Crystal, Symmetry, Method, Result
InN4Sc2Y, C2/m, DFT (LDA), cell volume (Z = 2) 193.4 Å³
STeTl2, Fmmm, DFT-r2SCAN, cell volume 999.7 Å³; number of atoms in the cell 32
CoCs3NiO5, P1, r²SCAN+U, cell volume V 460.0 Å³; number of formula units Z 2
Li2PaPd5, I4/mmm, DFT-r2SCAN, cell volume V 246.4 Å³; number of formula units Z 2
LiMg2Pt, Fm-3m, DFT-PBE, volume of the unit cell (Z = 4) 265.9 Å³
AuCdNaS2, P3m1, PET-OMat-S (machine-learned potential), cell volume V (Z = 1) 115.8 Å³; volume per atom 23.16 Å³
Pd3Sb, Pmmn, DFT-r2SCAN, volume of the unit cell (8 atoms) 129.8 Å³
AlBInSb3, Cm, DFT-r2SCAN, unit-cell volume 322.9 Å³; number of formula units Z 2